First-principles data

crystal, symmetry, method, result
Sc2Mn4Si5, Ibam, r2SCAN, average Bader charge of Sc 1.48 e; average Bader charge of Mn 0.26 e; average Bader charge of Si -0.80 e
Li5AtCl4, P3m1, r2SCAN, average Bader charge of Li 0.90 e; average Bader charge of At -0.86 e; average Bader charge of Cl -0.91 e
C16H8O9Sn3, P-1, r²SCAN+rVV10, average Bader charge of Sn 1.46 e; average Bader charge of H 0.09 e; average Bader charge of C 0.40 e; average Bader charge of O -1.28 e
TaRhGa2, P4/mmm, r2SCAN, average Bader charge of Ta 0.56 e; average Bader charge of Rh -0.76 e; average Bader charge of Ga 0.10 e
In8Sn3Bi2, C2/m, r2SCAN, average Bader charge of In 0.13 e; average Bader charge of Sn -0.11 e; average Bader charge of Bi -0.35 e
Sr2RuGa3, P6_3/mmc, r2SCAN, average Bader charge of Sr 1.27 e; average Bader charge of Ru -1.05 e; average Bader charge of Ga -0.50 e
CaMgIr2Ga2, P-3m1, r2SCAN, average Bader charge of Ca 1.44 e; average Bader charge of Mg 1.61 e; average Bader charge of Ir -1.69 e; average Bader charge of Ga 0.17 e
NaPu(HF2)2F2, P21/c, r²SCAN+U, average Bader charge of Na 0.91 e; average Bader charge of Pu 2.37 e; average Bader charge of H 0.74 e; average Bader charge of F -0.79 e